Calculated properties

r²SCAN+U+rVV10 run on orthorhombic manganese diiodide (Pbcn) finished: largest altermagnetic splitting between spin-up and spin-down bands = 0.28 eV, average altermagnetic (AM) splitting of opposite-spin bands = 0.043 eV, energy of the lowest non-altermagnetic order relative to the lowest altermagnetic order = 6.3 meV per magnetic atom